Calculated properties

Compound & Space group & Method & Remark & Net moment [μB per formula unit] \\
\hline
KIn2TiCl6 & R3 & BLYP & another spin order may be lower & 1.0 \\
AlTi$_2$N$_3$ & P4/nmm & r2SCAN & - & 0.00 \\
zinc diphosphate & C2/c & r2SCAN & - & 0.00 \\
Ba$_3$Ir$_2$O$_9$ & R-3m & PBE & - & 0.00 \\